DFT results

formula; space group; theory; mean energy of a set of vacancies [eV]
Co3AlSi5; C2/c; r²SCAN; 1.64